Computed values

Within r²SCAN+rVV10, KTlBeBr4 in P2_1/m is found to have a V_zz(K) of -1.19 ×10²¹ V/m², an EFG asymmetry parameter η at the K site of 0.64, a K quadrupolar coupling magnitude of 1.74 MHz, a highest nuclear quadrupole resonance frequency of potassium of 0.926 MHz, a V_zz(Tl) of 1.93 ×10²¹ V/m² and an EFG asymmetry parameter η at the Tl site of 0.26.
LiCu3MnS4 in P-43m was studied in r²SCAN, where its V_zz(S) equals -1.05 ×10²¹ V/m², its EFG asymmetry parameter η at the S site equals 0.00, its S quadrupolar coupling magnitude equals 1.76 MHz and its highest nuclear quadrupole resonance frequency of sulfur equals 0.878 MHz.